Simulation summary

Task: estimate the PBEsol result for KLa<sub>2</sub>NbO<sub>6</sub> (C2/m) ((001) biaxial strain, ε = +2%).
Answer: energy relative to the unstrained cell 7.334 meV/atom and mean in-plane stress, positive in tension 3.667 GPa

Task: estimate the MACE-MPA-0 (machine-learned potential) result for silica (I4<sub>1</sub>/amd) (+1% axial strain in the [100] direction).
Answer: energy relative to the unstrained cell 0.733 meV/atom and uniaxial stress, positive in tension 1.157 GPa

Q: What does r2SCAN give for Zn4SeSPo2 (I-4) (+1% uniaxial strain along [110])?
A: The energy relative to the unstrained cell is 0.527 meV/atom and the uniaxial stress, positive in tension is 0.648 GPa.

Task: estimate the SevenNet-0 (machine-learned potential) result for B<sub>7</sub>NP<sub>6</sub> (I-4m2) ((001) biaxial strain, ε = +3%).
Answer: energy relative to the unstrained cell 12.14 meV/atom and mean in-plane stress, positive in tension 6.053 GPa

Q: What does PET-OMAD-S (machine-learned potential) give for Sc<sub>2</sub>Pd<sub>2</sub>Pb (P4/mbm) ((110) biaxial strain, ε = +3%)?
A: The energy relative to the unstrained cell is 13.40 meV/atom and the mean in-plane stress, positive in tension is 3.621 GPa.

Task: estimate the bond-order (force field) result for zinc-blende CdSe (F-43m) (-3% biaxial strain in the (110) plane, other dimensions held).
Answer: energy relative to the unstrained cell 22.26 meV/atom and mean in-plane stress, positive in tension -4.703 GPa

Q: What does r2SCAN give for In<sub>3</sub>Al<sub>2</sub>PSb<sub>4</sub> (R3m) ((0001) biaxial strain, ε = +3%)?
A: The energy relative to the unstrained cell is 17.94 meV/atom and the mean in-plane stress, positive in tension is 2.961 GPa.

Task: estimate the SevenNet-0+D3(BJ) (machine-learned potential) result for HfZrS<sub>4</sub> (P2/m) (uniaxial strain ∥ [010]: -3%, transverse dimensions constant).
Answer: energy relative to the unstrained cell 7.985 meV/atom and uniaxial stress, positive in tension -4.055 GPa